Simulation summary

GeO2(100) [P4_2/mnm] deposited on Lu2O3(110) [Ia-3] by r2SCAN+rVV10 with HSE06 band edges -> valence-band edge of the film above that of the substrate -1.27 eV, conduction-band edge of the film above that of the substrate -3.23 eV
InGaAs2(100) [P-4m2] [zincblende (110)] deposited on ZrO2(110) [Pca2_1] by r2SCAN+rVV10 with HSE06 band edges -> valence-band edge of the film above that of the substrate 2.91 eV, conduction-band edge of the film above that of the substrate -2.03 eV
Pm-3m PbTiO3(100) on Fm-3m PbS(100) by r2SCAN+rVV10 with HSE06 band edges -> valence-band edge of the film above that of the substrate -1.68 eV
SrO2(001) [I4/mmm] deposited on MgCN2(01-12) [R-3m] by r2SCAN+rVV10 with HSE06 band edges -> valence-band edge of the film above that of the substrate 0.04 eV, conduction-band edge of the film above that of the substrate -0.29 eV
F-43m ZnSe(100) on F-43m CuBr(100), fit 2 by r2SCAN+rVV10 (remark: not checked against measurements) -> valence-band edge of the film above that of the substrate -1.37 eV, conduction-band edge of the film above that of the substrate -0.47 eV
ZnPdF6(0001) [R-3] deposited on WSe2(0001) [P6_3/mmc] by r2SCAN+rVV10 with HSE06 band edges -> valence-band edge of the film above that of the substrate -3.40 eV, conduction-band edge of the film above that of the substrate -0.92 eV
Ca2SnO4(111) [Pbam] deposited on CuInS2(101) [I-42d] by r2SCAN+rVV10 with HSE06 band edges -> valence-band edge of the film above that of the substrate -2.47 eV, conduction-band edge of the film above that of the substrate 0.814 eV
Fm-3m SrF2(110) on I-4 ZnAl2Te4(100) by r2SCAN+rVV10 with HSE06 band edges -> valence-band edge of the film above that of the substrate -2.70 eV, conduction-band edge of the film above that of the substrate 4.18 eV